{"formula": "Ir2Rh", "sg": "P-3m1", "case": "(0001) surface, 19.8 Å film", "xc": "r²SCAN+SOC", "work function [eV]": 5.52}